Q: What does the RPA on the volume (on r2SCAN's orbitals) give for LiCaAsO4 in Cmcm?
A: The RPA atomic volume is 12.57 Å^3/atom.